formula, symmetry, theory, lowest optical phonon at the zone centre (negative if imaginary) [cm⁻¹]
Ta4SiC2As, "P-6m2, No. 187", PET-OMat-S (machine-learned potential), 73.46